Simulation summary

Compound; Space group; System; Functional; Remark; Result
monoclinic HfO2; P21/c; Sn on Hf's site next to interstitial F; PBE0; "Sn_Hf–F_i can rearrange into a lower defect; F_i can rearrange into a lower defect"; "pair binding energy (Sn_Hf^0 + F_i^- → (Sn_Hf–F_i)^-, > 0 is attractive) 0.06 eV; pair binding energy (Sn_Hf^2- + F_i^- → (Sn_Hf–F_i)^3-, > 0 is attractive) 0.13 eV"
diamond cubic Si; Fd-3m; Te on Si's site next to interstitial F; HSE; -; "pair binding energy (Te_Si^2+ + F_i^- → (Te_Si–F_i)^+, > 0 is attractive) 1.50 eV; pair binding energy (Te_Si^+ + F_i^- → (Te_Si–F_i)^0, > 0 is attractive) 1.11 eV"